Computed values

Zn$_2$CdMgTe$_4$ (Amm2); r²SCAN; lowest zone-centre optic mode frequency (negative when imaginary): 36.05 1/cm; average ε$_∞$: 6.967; orientationally averaged refractive index in the long-wavelength limit: 2.639
BaZrO$_3$ (110) [Pm$\bar{3}$m]/PbF$_2$ (110) [Fm$\bar{3}$m] junction, fit 2; r2SCAN+rVV10 with HSE06 band edges; VBO (BaZrO$_3$ − PbF$_2$): 1.10 eV; CBO (BaZrO$_3$ − PbF$_2$): 0.353 eV
FeB3 (P21/m), double counting: fixed, bands: r2scan, kelvin: 600; r2SCAN+DMFT at 600 K with a fixed double counting; percentage of magnetic-ion-derived states at the poorer edge of the DMFT gap E$_g$, reported as 0 if E$_g$ is zero or set by a wide band: 0.00 %
strontium chlorapatite (Sr$_5$P$_3$O$_{12}$Cl); r²SCAN; static dielectric constant κ: 9